[DFT-r2SCAN] MnCr2 [I4/mmm]: shear modulus = 83.1 GPa, Young's modulus = 192 GPa, Poisson ratio = 0.15, density = 6.35 g/cm³, hydrostatic bulk modulus = 91.4 GPa, universal anisotropy index = 0.39
[r2SCAN+rVV10] Al2GaAs3 [Pbca]: shear modulus = 33 GPa, Young's modulus = 85 GPa
[DFT-r2SCAN] RhSiP [Pmn21]: shear modulus = 101 GPa, Young's modulus = 254 GPa
[DFT-r2SCAN] Ti3O [P-31c]: shear modulus = 53.9 GPa, Young's modulus = 146 GPa, Poisson ratio = 0.35, density = 4.91 g/cm³, hydrostatic bulk modulus = 166 GPa, universal anisotropy index = 6.5
[DFT-r2SCAN] antifluorite K2O [Fm-3m]: shear modulus = 15 GPa, Young's modulus = 39 GPa
[DFT (LDA)] Pt3Pd3GeSb2 [P-62m]: shear modulus = 16 GPa, Young's modulus = 47 GPa
[DFT-r2SCAN] TlBa2F7 [P212121]: shear modulus = 27 GPa, Young's modulus = 70 GPa
[DFT-r2SCAN] InRu4Zr3 [R-3m]: shear modulus = 89.1 GPa, Young's modulus = 232 GPa, Poisson ratio = 0.30, density = 9.68 g/cm³, hydrostatic bulk modulus = 193 GPa, universal anisotropy index = 0.08
[DFT-r2SCAN] TiHoO3Cl [C2/m]: shear modulus = 45 GPa, Young's modulus = 117 GPa
[DFT-r2SCAN] Y3CuZn [Cmcm]: shear modulus = 33.8 GPa, Young's modulus = 85.4 GPa, Poisson ratio = 0.26, density = 5.45 g/cm³, hydrostatic bulk modulus = 59.7 GPa, universal anisotropy index = 0.11
[DFT-r2SCAN] AgPd4Fe [Pmmm]: shear modulus = 42.2 GPa, Young's modulus = 117 GPa, Poisson ratio = 0.38, density = 10.9 g/cm³, hydrostatic bulk modulus = 163 GPa, universal anisotropy index = 2.5
[DFT-r2SCAN] Sr4RhZn3 [Pmm2]: shear modulus = 13.7 GPa, Young's modulus = 35.5 GPa, Poisson ratio = 0.30, density = 4.53 g/cm³, hydrostatic bulk modulus = 29.0 GPa, universal anisotropy index = 1.2
[DFT-r2SCAN] MnTaB3 [Cmcm]: shear modulus = 219 GPa, Young's modulus = 515 GPa, Poisson ratio = 0.18, density = 10 g/cm³, hydrostatic bulk modulus = 265 GPa, universal anisotropy index = 0.07
[DFT-r2SCAN] NbTa2O8 [P-1]: shear modulus = 66 GPa, Young's modulus = 178 GPa
[r2SCAN+rVV10] ReK2OCl5 [Pnma]: shear modulus = 10.8 GPa, Young's modulus = 27.4 GPa, Poisson ratio = 0.27, density = 3.55 g/cm³, hydrostatic bulk modulus = 19.4 GPa, universal anisotropy index = 0.20
[DFT-r2SCAN] Zr2Sc [Cmcm]: shear modulus = 44.6 GPa, Young's modulus = 113 GPa, Poisson ratio = 0.27, density = 5.31 g/cm³, hydrostatic bulk modulus = 82.1 GPa, universal anisotropy index = 0.07
[r2SCAN+rVV10] KBaBO3 [C2/m]: shear modulus = 27 GPa, Young's modulus = 71 GPa
[r2SCAN+rVV10] Bi2PbTe4 [C2/c]: shear modulus = 18 GPa, Young's modulus = 44 GPa
[DFT-r2SCAN] ZrHfS3 [C2/m]: shear modulus = 52.3 GPa, Young's modulus = 131 GPa, Poisson ratio = 0.25, density = 6.02 g/cm³, hydrostatic bulk modulus = 86.4 GPa, universal anisotropy index = 0.71
[r2SCAN+U] WLaBa2O6 [C2/m]: shear modulus = 42.2 GPa, Young's modulus = 114 GPa, Poisson ratio = 0.35, density = 7.17 g/cm³, hydrostatic bulk modulus = 130 GPa, universal anisotropy index = 1.2
[DFT-r2SCAN] ZnWNbTi [P4mm]: shear modulus = 44.9 GPa, Young's modulus = 124 GPa, Poisson ratio = 0.38, density = 10 g/cm³, hydrostatic bulk modulus = 166 GPa, universal anisotropy index = 0.41
[r2SCAN+U] TiLi3F6 [C2/c]: shear modulus = 28.9 GPa, Young's modulus = 73.3 GPa, Poisson ratio = 0.27, density = 2.92 g/cm³, hydrostatic bulk modulus = 52.2 GPa, universal anisotropy index = 0.27
[DFT-r2SCAN] ScMg3Cu8 [R3m]: shear modulus = 40.7 GPa, Young's modulus = 108 GPa, Poisson ratio = 0.33, density = 6.11 g/cm³, hydrostatic bulk modulus = 108 GPa, universal anisotropy index = 0.56
[r2SCAN+U+rVV10] TiNa2Cl6 [P-3m1]: shear modulus = 12 GPa, Young's modulus = 31 GPa
[DFT-r2SCAN] TaNbNi6 [Pmm2]: shear modulus = 87.2 GPa, Young's modulus = 233 GPa, Poisson ratio = 0.34, density = 10.8 g/cm³, hydrostatic bulk modulus = 237 GPa, universal anisotropy index = 0.44
[DFT-r2SCAN] Rh2Co2Fe3Mn [Pn-3m]: shear modulus = 102 GPa, Young's modulus = 260 GPa
[r2SCAN+rVV10] ScCdRbTe3 [Cmcm]: shear modulus = 15 GPa, Young's modulus = 38 GPa
[DFT-r2SCAN] Au4Ru3V9 [P4mm]: shear modulus = 73 GPa, Young's modulus = 193 GPa
[DFT-r2SCAN] In2NiY6 [P-62m]: shear modulus = 29.0 GPa, Young's modulus = 74.3 GPa, Poisson ratio = 0.28, density = 5.46 g/cm³, hydrostatic bulk modulus = 57.1 GPa, universal anisotropy index = 0.26
[DFT-r2SCAN] NiTiGe [Pnma]: shear modulus = 92 GPa, Young's modulus = 234 GPa
[DFT-r2SCAN] MgB2C2 [Pnnm]: shear modulus = 127 GPa, Young's modulus = 296 GPa
[DFT-r2SCAN] NbScGe [P4/nmm]: shear modulus = 44 GPa, Young's modulus = 117 GPa